DFT results

formula & space group & theory & remark & result \\
\hline
Al4Zr2TiO12 & R-3 & r²SCAN & - & unit cell volume (hexagonal axes) 572.8 Å³; number of atoms in the cell 57 \\
FeNi2Bi & Pmna & r²SCAN+rVV10 & - & unit cell volume (80 atoms) 1384 Å³ \\
Mn3RhN & Pm-3m & GGA-PBEsol & doubtful & unit cell volume (5 atoms) 50.89 Å³ \\
K5As4 & P2_1 & r²SCAN+rVV10 & - & volume of the conventional unit cell (Z = 2) 623.7 Å³ \\
Mg3CdWO6 & R3m & r²SCAN & - & unit cell volume (hexagonal axes) 417.3 Å³; number of atoms in the cell 33; volume per atom 12.65 Å³ \\
nickel disilicide (NiSi2) & P-3m1 & GGA-PBEsol & - & volume of the conventional unit cell (3 atoms) 37.21 Å³ \\
TlCaI3 & Cmcm & r²SCAN & - & unit-cell volume 807.6 Å³; number of formula units Z 4 \\
Ba3ReH7 & P6_3/mmc & GGA-PBEsol & - & unit cell volume 391.8 Å³; number of formula units Z 2 \\